First-principles data

compound & space group & case & method & result \\
\hline
copper metavanadate & P$\bar{1}$ & -0.5% uniaxial strain parallel to [001] & rev-vdW-DF2+U & net moment 0.1 μB per atom \\
SrCuNb$_2$O$_6$F & I$\bar{4}$m2 & - & r2SCAN & energy above hull 60 meV/atom; cohesive energy 6.11 eV/atom; density 5.16 g/cm³ \\